DFT results

an YNiAl4Ge2(10-11) slab (space group No. 166) (terminated by half a layer of Y over Al) was studied in DFT (r2SCAN), where its azimuthally averaged tensile surface stress equals 0.6 N/m.